Q: What does PET-MAD-S 1.6 (machine-learned potential) give for MoPt2-type VPt2 in Immm (+2% biaxial strain in the (001) plane, other dimensions held) (remark: without LO-TO splitting)?
A: The top optical phonon is 187 cm⁻¹.

Q: What does r2SCAN give for ilmenite NbNaO₃ (remark: without LO-TO splitting)?
A: The top optical phonon is 795 cm⁻¹.